Formula	Space group	System	Method	Result
zinc-blende ZnS	F-43m	S vacancy next to a substitutional Na impurity at the Zn site	HSE06	Eb (isolated defects minus complex) for (Na_Zn–V_S)^{1+} from Na_Zn^{1-} + V_S^{2+} 1.41 eV; Eb (isolated defects minus complex) for (Na_Zn–V_S)^{1-} from Na_Zn^{1-} + V_S^{0} 0.84 eV
rhombohedral bismuth	R-3m	+3% [1-100] uniaxial strain, lateral dimensions fixed	HSE12s	lowest Γ-point phonon frequency excluding acoustic modes (imaginary reported as negative) 86.40 cm^-1
orthorhombic TiNbGaAl	Pmmm	-	MACE-MPA-0 (machine-learned potential)	lowest Γ-point phonon frequency excluding acoustic modes (imaginary reported as negative) 128.9 cm^-1
AgGaSn2	P4/mmm	-	r2SCAN+D3(BJ)	average volume per atom 21.7 Å³/atom